compound & symmetry & method & volume of the conventional unit cell [Å³] & number of formula units Z \\
\hline
NaLiCu2O4 & P-1, #2 & DFT-PBEsol & 83.76 & 1 \\